Computed values

Within r2SCAN+D4, Al4S4IClBr2 [P1] (remark: doubtful: it includes the strain energy of another functional's geometry) is found to have a ΔE_f of -1.35 eV/atom. InGa3N4 [Pmm2] was studied in GFN1-xTB (tight binding), where its Θ_D (elastic) equals 394.3 K. Within r2SCAN, HfZrFeNi [F-43m] is found to have a color coordinate L* of 76, a CIELAB a* of -1, a colour coordinate b* of 6 and a chroma (C*_ab) of 6. Within r2SCAN+rVV10 shifted to the HSE06 gap, CsGdMgSe3 [Cmcm] is found to have a refractive index n along [100] at λ = 589 nm of 2.35, a n (E ∥ b, λ = 589 nm) of 2.22 and a refractive index n_c at 589 nm of 2.32. RbKCdCl4 [I4mm] was studied in r2SCAN+rVV10, where its K quadrupolar coupling magnitude equals 1.03 MHz, its K NQR frequency ν_NQR (highest line) equals 0.517 MHz, its main component V_zz of the EFG tensor at Cd equals -3.57 ×10²¹ V/m² and its (V_xx − V_yy)/V_zz at the Cd site equals 0.00. Zr3Ti6CN2 [C2/m] was studied in r2SCAN, where its cell volume per atom equals 15.4 Å³/atom. BeCdGe2As4 [I-4] was studied in r2SCAN, where its Fröhlich binding energy for holes equals 3 meV and its electron polaron binding energy (Fröhlich model) equals 3 meV. Within r2SCAN with HSE06 band edges, a vacancy on the S sublattice in ZnBe2S3 [Fdd2] (Wyckoff position 16b at (0.02, 0.42, 0.62), most favourable chemical potential limit for the defect) is found to have a ΔE_f(q = +2) with the Fermi energy at the VBM of -1.21 eV, a ΔE_f(q = +1) with the Fermi energy at the VBM of 0.63 eV, a ΔE_f(q = 0) with the Fermi energy at the VBM of 1.97 eV, a ΔE_f(q = -1) with the Fermi energy at the VBM of 5.78 eV, a ΔE_f(q = -2) with the Fermi energy at the VBM of 9.73 eV and a ΔE_f(q = -3) with the Fermi energy at the VBM of 14.64 eV. ScP5 [P21/m] was studied in r2SCAN, where its Sc 3d electron count per atom (filled states) equals 1.7, its DOS-weighted average of E − E_VBM over occupied Sc 3d states equals -1.93 eV, its P 3p electron count per atom (filled states) equals 3.5 and its DOS-weighted average of E − E_VBM over occupied P 3p states equals -3.79 eV. Within r2SCAN+rVV10, AgAl2Se4 [I-4] is found to have a bulk modulus B_0 of 36 GPa. Within r2SCAN, Sc3Au2In [P-3m1] is found to have an ω_p of 2.85 eV, a square root of the mean-square Fermi velocity of 3.15 ×10⁵ m/s, a resistivity–mean free path product (ρλ) of 20.8 ×10⁻¹⁶ Ω m², a minimum plasma energy ħω_p of 2.44 eV, a maximum Drude plasma frequency of 3.04 eV and a ρλ product along the best axis of 18.2 ×10⁻¹⁶ Ω m². Mn4Ir3PtSn4 [P-43m] (up-up-down-down magnetic structure) was studied in HSE06 (remark: doubtful), where its ΔE vs. the calculation with initially parallel spins equals -73.35 meV per Mn atom. BiGaO4 [Cmmm] was studied in r2SCAN, where its DOS at the Fermi level equals 0.008 per eV per atom. UHBrCl [R3m] was studied in r2SCAN+rVV10, where its energy of exfoliation equals 13.5 meV/Å², its E_exfoliation equals 46 meV atom⁻¹ and its vacuum level difference between the two sides of the monolayer equals 0.19 eV. Ti6CrCo5 [Cmmm] was studied in r2SCAN, where its bulk modulus B_0 equals 161 GPa. BaRhPdSb2 [P4/nmm] was studied in r2SCAN, where its Sb 5s electron count per atom (filled states) equals 1.7, its barycentre of the filled part of the Sb 5s band referenced to the Fermi energy equals -9.76 eV, its Sb 5p electron count per atom (filled states) equals 3.6 and its barycentre of the filled part of the Sb 5p band referenced to the Fermi energy equals -3.40 eV. LaFe2Ga [Pmma] was studied in r2SCAN, where its cell volume per atom equals 18.8 Å³/atom. Within r2SCAN+rVV10 with HSE06 band edges, Fm-3m ThP(100) on Immm Na2PtO2(010) (remark: this method failed a lab check: a barrier's change between two metals on one substrate) is found to have an n-type SBH of 1.01 eV and a p-type SBH of 2.18 eV. BiNiO3 [P-1] was studied in r2SCAN+U, where its energy above the convex hull equals 26 meV atom⁻¹, its crystallographic density D_x equals 8.87 g/cc and its heat of formation with spin-orbit effects included equals -1.094 eV/atom. Sc3Pd2Al7 [R-3m] was studied in r2SCAN, where its main component V_zz of the EFG tensor at Pd equals 1.01 ×10²¹ V/m², its (V_xx − V_yy)/V_zz at the Pd site equals 0.00, its Pd quadrupolar coupling magnitude equals 16.1 MHz and its Pd NQR frequency ν_NQR (highest line) equals 4.83 MHz. C6H8N2O2 [P2_1/c] was studied in HSE06+D3(BJ), where its theoretical band gap equals 3.25 eV. Within r2SCAN, RhPd3Ge2 [Pmc2_1] is found to have a Pd-4d N(E_F) per eV per Pd atom of 0.15, a Rh-4d N(E_F) per eV per Rh atom of 0.51, a Ge-4s N(E_F) per eV per Ge atom of 0.035 and a Ge-4p N(E_F) per eV per Ge atom of 0.21. La3SbSe6 [Cmc2_1] was studied in r2SCAN+rVV10, where its energy above the convex hull equals 63 meV atom⁻¹, its cohesion energy equals 4.95 eV/atom, its crystallographic density D_x equals 5.56 g/cc and its heat of formation with spin-orbit effects included equals -1.778 eV/atom. GaIn4P2As3 [Imm2] (+3% (001) biaxial strain) was studied in LDA, where its E_strain equals 11.90 meV atom⁻¹ and its average in-plane normal stress (+ tensile, − compressive) equals 2.422 GPa. Within r2SCAN, Na2NpS3 [C2/m] is found to have an energy offset ΔE to the next same-spin valence band of 0.00 eV. Within SG4, Ag2HgSiSe4 [I-42m] (+6.75% shear strain between [110] and [001]) (remark: without LO-TO splitting) is found to have a highest phonon wavenumber at q = 0 (without LO–TO splitting) of 404 cm^-1. Gd2PIBr [P3m1] was studied in r2SCAN+rVV10, where its nearest-neighbour bond length d(Gd–P) equals 2.80 Å, its nearest-neighbour bond length d(Gd–Br) equals 2.97 Å and its nearest-neighbour bond length d(Gd–I) equals 3.14 Å. BaReOs3Si4 [Cm] was studied in r2SCAN, where its energy relative to competing phases equals 77 meV atom⁻¹ and its electronic density of states at the Fermi level N(E_F) equals 0.44 per eV per atom. melt-quenched amorphous HfYTiOx (Hf:Y:Ti = 80:11:9) was studied in r2SCAN+rVV10 (remark: a learned potential made the glass), where its mass density ρ_m equals 8.55 g/cc. RaZnPF [P4/nmm] was studied in HISS+SOC, where its bulk modulus B_0 equals 58 GPa. Within r2SCAN, filled skutterudite CeRu4P12 is found to have a G of 119 GPa and an elastic modulus (E) of 292 GPa. D03-ordered Fe3Al was studied in rVV10, where its aggregate shear modulus equals 75.9 GPa, its polycrystalline Young's modulus E equals 199 GPa, its isotropic transverse contraction ratio equals 0.313, its elastic stiffness c11 equals 215 GPa, its elastic stiffness c12 equals 159 GPa and its elastic stiffness c13 equals 159 GPa. Experimentally, Fe3Al (Fm-3m) has a Young's modulus of 140 GPa (DO3, listed for Cr-containing Fe3Al (about 5% Cr, minor Mo, Nb, Zr, B)), a C11 of 170.99 GPa (DO3) and a C12 of 131 GPa (298 K).